Simulation summary

When α-quartz silica (SiO2) [P3_221, #154] (at 3 GPa) is calculated with PBEsol, the lowest Γ-point phonon frequency excluding acoustic modes (imaginary reported as negative) is 134.8 cm-1, the linear CTE α_avg (300 K) is 8.323 ppm/°C, the basal-plane linear expansion coefficient α⊥ at 300 K is 9.836 ppm/°C, the CTE ∥ c at 300 K is 5.297 ppm/°C, the Grüneisen parameter at 300 K is 0.569 and the isobaric heat capacity Cp at T = 300 K is 44.76 J/(mol K). When SiO2 (low quartz, P3121) at ambient pressure is measured, the linear thermal expansion coefficient is 14 10⁻⁶/K (along c, 273 to 833 K). When SiO2 (quartz, P3121) at ambient pressure is measured, the linear thermal expansion coefficient is 13.2 10⁻⁶/K (293 to 573 K, mean linear), the linear thermal expansion coefficient is 14 10⁻⁶/K (in the basal plane, typical value), the Grüneisen parameter is 0.66 and the heat capacity is 44.4 J/(mol K) (300 K, constant stress). When Zn3Mo [Pm-3m, #221] is calculated with r2SCAN, harmonic, at constant volume, the lattice specific heat at 298 K in the harmonic approximation (r2SCAN) is 93.6 J/(mol K). We ran r2SCAN on YMgNi4Sn2 [R-3m] and found that its energy above the convex hull is 80 meV atom⁻¹, its energy of cohesion is 4.19 eV/atom, its DOS(EF) is 0.61 per eV per atom, its unenhanced Sommerfeld coefficient γ is 11.60 mJ/(mol K²), its mass density is 7.59 g/cc and its SOC-corrected formation energy is -0.314 eV/atom. When Sn3Nb4Sc2C3 [C2/c, #15] is calculated with r2SCAN, the energy above the convex hull is 4 meV atom⁻¹, the energy of cohesion is 6.17 eV/atom, the DOS(EF) is 0.44 per eV per atom, the unenhanced Sommerfeld coefficient γ is 12.5 mJ/(mol K²), the mass density is 7.24 g/cc and the SOC-corrected formation energy is -0.632 eV/atom. We ran r2SCAN on Ag4RuY5 [P4/mmm, #123] and found that its energy above the convex hull is 14 meV atom⁻¹, its energy of cohesion is 4.18 eV/atom, its DOS(EF) is 0.62 per eV per atom, its unenhanced Sommerfeld coefficient γ is 14.7 mJ/(mol K²) and its mass density is 7.08 g/cc. When BaSrCuS3 [Cmcm] is calculated with r2SCAN+rVV10, the energy above the convex hull is 108 meV atom⁻¹, the energy of cohesion is 4.57 eV/atom, the DOS(EF) is 0.62 per eV per atom, the unenhanced Sommerfeld coefficient γ is 8.76 mJ/(mol K²) and the mass density is 4.24 g/cc. When TiU3Tl3S8 [R-3m, #166] is calculated with r2SCAN+rVV10, the energy above the convex hull is 67 meV atom⁻¹, the energy of cohesion is 5.01 eV/atom, the DOS(EF) is 0.31 per eV per atom, the unenhanced Sommerfeld coefficient γ is 11.1 mJ/(mol K²), the mass density is 6.70 g/cc and the SOC-corrected formation energy is -1.332 eV/atom. We ran r2SCAN on RhLa2Si3 [P6/mmm, #191] and found that its energy above the convex hull is 0.0 meV atom⁻¹, its energy of cohesion is 5.54 eV/atom, its DOS(EF) is 0.35 per eV per atom, its unenhanced Sommerfeld coefficient γ is 4.92 mJ/(mol K²) and its mass density is 5.93 g/cc. We ran PBEsol+DMFT on La2PdAuO6 [R-3] and found that its Sommerfeld coefficient γ is 6.61 mJ/(mol K²). When ScMg5Pt6 [Cmmm] is calculated with r2SCAN, the energy above the convex hull is 0.0 meV atom⁻¹, the energy of cohesion is 4.88 eV/atom, the DOS(EF) is 0.23 per eV per atom, the unenhanced Sommerfeld coefficient γ is 6.5 mJ/(mol K²), the mass density is 11.7 g/cc and the SOC-corrected formation energy is -0.953 eV/atom. When AlGa2Sr3 [P2_1/c, #14] is calculated with r2SCAN, the energy above the convex hull is 67 meV atom⁻¹, the energy of cohesion is 2.80 eV/atom, the DOS(EF) is 0.50 per eV per atom, the unenhanced Sommerfeld coefficient γ is 7.08 mJ/(mol K²) and the mass density is 3.91 g/cc. When Al5Co6Mn [Cmmm, #65] is calculated with r2SCAN, the phonon entropy Sph(50 K) is 6 J/(mol K), the phonon entropy Sph(100 K) is 48 J/(mol K), the phonon entropy Sph(200 K) is 163 J/(mol K), the phonon entropy Sph(298 K) is 259 J/(mol K), the phonon entropy Sph(600 K) is 452 J/(mol K) and the phonon entropy Sph(1000 K) is 602 J/(mol K). We ran r2SCAN on Li2PbO3 [C2/c] and found that its heat capacity at constant volume (50 K) is 21.0 J/(mol K), its heat capacity at constant volume (100 K) is 55.2 J/(mol K), its heat capacity at constant volume (200 K) is 102.6 J/(mol K), its heat capacity at constant volume (298 K) is 123.6 J/(mol K), its heat capacity at constant volume (600 K) is 142.2 J/(mol K) and its heat capacity at constant volume (1000 K) is 147.0 J/(mol K). When Co6Sc12Te [Im-3, #204] is calculated with PBEsol+DMFT at 600 K with a fixed double counting, the magnetic-ion contribution to the states at the poorer edge of the DMFT gap (0 if there is no gap or a wide band sets it) is 0.00 % and the electronic heat capacity coefficient by DMFT is 41.4 mJ/(mol K²). When AlNi15Ti4 [P4/mmm, #123] is calculated with r2SCAN, the energy above the convex hull is 2 meV atom⁻¹, the energy of cohesion is 5.07 eV/atom, the DOS(EF) is 0.26 per eV per atom, the unenhanced Sommerfeld coefficient γ is 12.0 mJ/(mol K²) and the mass density is 8.08 g/cc. When Ti2WB6 [P6/mmm] is calculated with r2SCAN, the energy above the convex hull is 48 meV atom⁻¹, the energy of cohesion is 6.87 eV/atom, the DOS(EF) is 0.27 per eV per atom, the unenhanced Sommerfeld coefficient γ is 5.67 mJ/(mol K²), the mass density is 7.46 g/cc and the SOC-corrected formation energy is -0.810 eV/atom.